DFT results

the GaSb(110) [F4̄3m]/InAs(110) [F4̄3m] heterojunction was studied in r2SCAN+rVV10 with HSE06 band edges, where its valence offset (film less substrate) equals 0.58 eV and its conduction offset (film less substrate) equals 0.90 eV. Experiment gives the interface of GaSb with InAs a valence band offset of 0.51 eV (GaSb's edge is the higher, (001) face). Experiment gives the interface of InAs with GaSb a conduction band offset of 0.88 eV (GaSb's edge is the higher, 300 K).
Within r2SCAN+rVV10 with HSE06 band edges, the PrNbO₄(010) [C2/c]/TiO₂(100) [P4₂/mnm] heterojunction (remark: 4f levels left out) is found to have a valence offset (film less substrate) of -0.373 eV and a conduction offset (film less substrate) of 1.49 eV.